With PBEsol with spin–orbit coupling, we obtain for ordered W₀.₇₅Mo₀.₂₅ in P2/m, no. 10 an electron-phonon resistivity at 300 K of 6 μΩ-cm.
With DFT-r2SCAN, we obtain for Mo₅Ge₃ in I4/mcm, no. 140 a maximum phonon wavenumber of 326 1/cm, a centroid of the phonon DOS of 185 1/cm, a θ_D (from mean phonon frequency) of 355 K, a largest gap in the phonon spectrum of 0 1/cm, an energy of zero-point lattice vibrations of 34.4 meV atom⁻¹ and a constant-volume specific heat capacity at 298 K of 0.266 J/g·K.
With DFT-r2SCAN, we obtain for MoNb₂Hf in P4/mmm, no. 123 a lowest optical phonon frequency at Γ (imaginary shown as negative) of 101.5 1/cm.
Calculations on HgCu₂SiSeTe₃ in Cm, no. 8 (+3% biaxial strain in the (100) plane, other dimensions held) with DFT-r2SCAN yield an average nearest-neighbor distance of 2.543 angstrom, a smallest first-neighbour distance of mercury of 2.872 angstrom and a longest Hg–X distance (X = first-shell neighbor) of 2.896 angstrom.